formula & functional & shortest distance across [Å] & interface dipole [eV] \\
\hline
Bi₄Si₃O₁₂ (100) covered by ZrSi₂ (010) & r²SCAN+rVV10 & 2.01 & -0.44 \\